thallium iodide (TlI) (#225) by r2SCAN+rVV10 -> density 6.55 g cm⁻³, cohesive energy per atom 2.61 eV per atom; vs experimental value: TlI (Cmcm): cohesive energy 425 kJ/mol (heats of formation); TlI (phase not stated): density 7.1 g/cm³ (one of two forms listed, form not named)
lithium thallium magnesium telluride Li3TlMgTe3 (#25), without spin polarization by r2SCAN+rVV10 -> density 4.77 g cm⁻³, cohesive energy per atom 2.99 eV per atom
AgClF (Pmmn) by r2SCAN+rVV10 -> density 4.41 g cm⁻³, cohesive energy per atom 2.71 eV per atom
SbB5As4O20 (#5) by r2SCAN+rVV10 -> density 3.82 g cm⁻³, E_compound − E_competing phases 79 meV atom⁻¹, cohesive energy per atom 5.26 eV per atom
Nb-V-Co compound Nb2VCo (#187) by r²SCAN -> density 8.10 g cm⁻³, cohesive energy per atom 5.58 eV per atom, density of states at the Fermi energy 0.883 per eV per atom
strontium pyrovanadate (Sr2V2O7) (#12) by r²SCAN -> density 3.57 g cm⁻³, E_compound − E_competing phases 26 meV atom⁻¹, cohesive energy per atom 5.99 eV per atom
NaCl-type neodymium nitride by GGA-PBE -> density 7.62 g cm⁻³, E_compound − E_competing phases -928 meV atom⁻¹, density of states at the Fermi energy 0.03 per eV per atom; vs experimental value: density 7.69 g/cm³ (cubic, theoretical density)
sodium palladium hydride NaPd3H2 (#65) by r²SCAN -> density 7.85 g cm⁻³, E_compound − E_competing phases 16 meV atom⁻¹, cohesive energy per atom 3.19 eV per atom, density of states at the Fermi energy 0.19 per eV per atom
Nb-Au compound NbAu7 (#229) by GGA-PBEsol -> density 17.87 g cm⁻³, average nearest-neighbor distance 2.811 Å, cell parameter a 6.492 Å, average distance between Nb and its 8 nearest neighbours 2.811 Å, average distance between Au and its 8 nearest neighbours 2.811 Å
Ba-Au compound BaAu2 (#191) by GGA-PBE -> density 10.10 g cm⁻³, E_compound − E_competing phases -130 meV atom⁻¹, cohesive energy per atom 3.42 eV per atom, density of states at the Fermi energy 0.32 per eV per atom
vanadium oxide V7O8 (#38) by r2SCAN+U -> density 5.17 g cm⁻³
rubidium dititanate (Rb2Ti2O5) (#12) by r2SCAN+rVV10 -> density 3.92 g cm⁻³, cohesive energy per atom 5.81 eV per atom
Mn-Rh-Pd compound Mn5RhPd2 (#139) by r²SCAN -> density 8.32 g cm⁻³, cohesive energy per atom 4.07 eV per atom, density of states at the Fermi energy 0.47 per eV per atom
thallium lead bromide TlPbBr3 (#148) by r2SCAN+rVV10 -> density 5.74 g cm⁻³, cohesive energy per atom 2.95 eV per atom
copper chloride CuCl4 (#14) by r2SCAN+rVV10 -> density 2.95 g cm⁻³, cohesive energy per atom 2.40 eV per atom
lead niobium selenide PbNb6Se8 (#147) by r2SCAN+rVV10 -> density 7.61 g cm⁻³, E_compound − E_competing phases 4 meV atom⁻¹, cohesive energy per atom 5.31 eV per atom, density of states at the Fermi energy 0.16 per eV per atom
niobium nickel silicide Nb4NiSi (#124) by r²SCAN -> density 7.96 g cm⁻³, cohesive energy per atom 6.24 eV per atom, density of states at the Fermi energy 0.86 per eV per atom
Ni4TeO8 (#2) by r2SCAN+U -> density 5.60 g cm⁻³, E_compound − E_competing phases 96 meV atom⁻¹
cesium bismuth antimonide Cs6BiSb (#174) by GGA-PBE -> density 3.40 g cm⁻³, E_compound − E_competing phases 9 meV atom⁻¹, cohesive energy per atom 1.54 eV per atom, density of states at the Fermi energy 0.26 per eV per atom
strontium copper zinc nitride Sr3CuZnN3 (#107) by r²SCAN -> density 4.87 g cm⁻³, E_compound − E_competing phases 58 meV atom⁻¹, cohesive energy per atom 3.74 eV per atom
thallium manganese oxide TlMn3O6 (#63) by r²SCAN -> density 5.35 g cm⁻³, E_compound − E_competing phases 17 meV atom⁻¹, cohesive energy per atom 4.73 eV per atom
silver yttrium bismuth sulfide Ag2YBiS4 (#166) by r²SCAN -> density 6.10 g cm⁻³, E_compound − E_competing phases 21 meV atom⁻¹, cohesive energy per atom 3.92 eV per atom
hafnium tungsten telluride HfWTe (#129) by r2SCAN+rVV10 -> density 12.53 g cm⁻³, E_compound − E_competing phases 238 meV atom⁻¹, cohesive energy per atom 6.19 eV per atom, density of states at the Fermi energy 0.26 per eV per atom
lead bismuth oxybromide (PbBiO2Br) (#123) by r²SCAN -> density 8.47 g cm⁻³, E_compound − E_competing phases 18 meV atom⁻¹, cohesive energy per atom 3.75 eV per atom